Computed values

formula & space group & case & method & remark & result \\
\hline
LuSeO$_3$F & P2$_1$/c, no. 14 & - & DFT (r2SCAN) & - & energy above the hull (EAH) 6 meV/atom; E$_{coh}$ 5.25 eV per atom; theoretical density 6.85 g/cm³ \\
In$_2$Sb$_2$Se$_3$Te$_3$ & P1, no. 1 & two-dimensional structure, 1L & rVV10 & - & cleavage energy E$_{cl}$ 0.45 J/m^2 \\
FeCuPb$_2$Sr$_2$O$_6$ & Pmc2$_1$, no. 26 & - & r2SCAN+U shifted to the HSE06 gap & - & calculated onset–gap separation (E$_{onset}$ − E$_{gap}$) 0.90 eV; E$_{onset}$ (direct absorption, α = 10/μm) 3.49 eV; α$_{direct}$ at λ = 589 nm 0.00 per μm; theoretical maximum power conversion efficiency of a 0.5 μm thick solar cell from direct absorption 3.1 % \\
Ti-Pt-Cu-Al compound TiPtCuAl & F$\bar{4}$3m, no. 216 & - & MACE-MPA-0 (machine-learned potential) & - & lowest ω$_{opt}$(Γ) (< 0 if imaginary) 88.19 cm⁻¹ \\
Sc-Cu-Au-Ga compound Sc$_4$CuAu$_2$Ga & R$\bar{3}$m, no. 166 & - & DFT (r2SCAN) & - & imaginary dielectric function ε$_2$ (interband only) at 3 eV 10; imaginary dielectric function ε$_2$ (interband only) at 5 eV 8.3 \\
CrU2Se6 & P21/c & - & DFT (r2SCAN) & - & N(E$_F$) including spin-orbit coupling 0.47 per eV per atom \\
scandium nickel hydride ScNi$_3$H & P6$_3$/mmc, no. 194 & - & r2SCAN+DMFT at 600 K with a fixed double counting, paramagnetic & - & energy gap from paramagnetic DMFT 0.0 eV; largest instantaneous local magnetic moment along one axis from DMFT 0.96 Bohr magnetons; largest PM-state long-lived site magnetic moment along one axis calculated with DMFT 0.03 Bohr magnetons \\
tantalum germanide Ta$_5$Ge$_3$ & I4/mcm, no. 140 & - & PET-OMATPES (a learned potential that was trained on r2SCAN), at its own relaxed structure and not DFT's & - & enthalpy of formation -0.41 eV per atom \\
rubidium sodium bromide Rb$_2$Na$_3$Br$_5$ & C2/m, no. 12 & - & r2SCAN+rVV10 & - & average electron effective mass 0.37 mₑ \\
erbium silicide ErSi & Cmcm, no. 63 & - & DFT (r2SCAN) & - & plasma frequency along the a axis 2.2 eV; plasma frequency along the b axis 3.0 eV; plasma frequency ω$_p$ along c 5.8 eV \\
ScNbCoRu & F-43m & - & DFT (r2SCAN) & - & Drude plasma frequency 3.16 eV; r.m.s. Fermi speed 4.01 ×10⁵ m/s; product of electrical resistivity ρ and carrier mean free path λ 21.0 ×10⁻¹⁶ Ω m²; current spin polarisation P 54 % \\
Tm-Ni-Ga compound TmNiGa$_4$ & Cmcm, no. 63 & (112) surface & DFT (r2SCAN) & on (112), with the saddle 0.54 eV below the gas & dissociative adsorption barrier of gas-phase H$_2$S (r2SCAN) 0.00 eV \\
yttrium cobalt germanide Y$_3$Co$_2$Ge$_3$ & Cmcm, no. 63 & - & DFT (r2SCAN) & - & shear modulus of elasticity 67 GPa; Young's modulus (Y) 163 GPa \\
Sr-Ir-In compound SrIr$_2$In$_9$ & P6/mmm, no. 191 & - & TM & - & electronic density of states near the Fermi level (within about 0.4 eV) 0.293 states/eV per atom \\
NH$_4$CH$_2$NS$_2$ & Pca2$_1$, no. 29 & - & r2SCAN+rVV10 & - & n(C 2p) per atom summed over filled states 2.0; C 2p-band center vs. VBM (occupied states) -5.26 eV; n(H 1s) per atom summed over filled states 0.5; H 1s-band center vs. VBM (occupied states) -8.40 eV; n(N 2p) per atom summed over filled states 4.0; N 2p-band center vs. VBM (occupied states) -7.56 eV \\
silver zinc oxide Ag$_2$ZnO$_2$ & P2$_1$/c, no. 14 & - & strained cells' levels (r2SCAN, without spin-orbit coupling) & - & conduction-band deformation potential 3.7 eV \\
uranium neptunium nitride UNp$_3$N$_4$ & I4/mmm, no. 139 & - & DFT (r2SCAN) & - & magnetic moment per atom 0.00 Bohr magnetons per atom \\
calcium zinc germanide CaZnGe & P4/nmm, no. 129 & - & DFT (r2SCAN) & - & lowest ω$_{opt}$(Γ) (< 0 if imaginary) 81.81 cm⁻¹ \\
C7H8N4Te & P21 & -1% biaxial strain in the (010) plane & HSE06+D3 & - & lattice parameter a 4.492 Å; unit-cell edge length b 5.737 Å; unit cell dimension c 17.29 Å; theoretical density 2.057 g/cm³; mean nearest-neighbour distance 1.207 Å; minimum distance from C to its nearest neighbors 1.080 Å \\
Zr-Nb-Ir compound ZrNb$_4$Ir$_5$ & P4/mmm, no. 123 & - & DFT (r2SCAN) & - & Zr 4d contribution to N(E$_F$) in states per eV per Zr atom 1.04; Nb 4d contribution to N(E$_F$) in states per eV per Nb atom 0.99; Ir 5d contribution to N(E$_F$) in states per eV per Ir atom 0.42 \\
Ni-Pd-Pt compound Ni$_6$PdPt$_{12}$ & R$\bar{3}$, no. 148 & - & DFT (r2SCAN) & - & Ni 3d contribution to N(E$_F$) in states per eV per Ni atom 1.39; Pd 4d contribution to N(E$_F$) in states per eV per Pd atom 0.83; Pt 5d contribution to N(E$_F$) in states per eV per Pt atom 0.87 \\
kesterite SnZnAg$_2$S$_4$ & - & - & DFT (r2SCAN) & signs depend on the cell's orientation & piezoelectric strain coefficient d$_{14}$ 16.2 pC/N; piezoelectric strain coefficient d$_{15}$ -0.8 pC/N; piezoelectric strain coefficient d$_{31}$ 0.3 pC/N; piezoelectric strain coefficient d$_{36}$ 7.8 pC/N \\
lithium strontium phosphide LiSrP & P6$_3$/mmc, no. 194 & neutral P self-interstitial, 24-atom supercell, referenced to the pure elements & DFT-PBEsol & - & E$_f$ 1.37 eV \\
rubidium silver iron bromide RbAgFe$_2$Br$_8$ & P$\bar{3}$, no. 147 & - & r2SCAN+U+rVV10 & - & hole effective mass in the ab plane 6.4 mₑ; hole effective mass along [001] 4.5 mₑ \\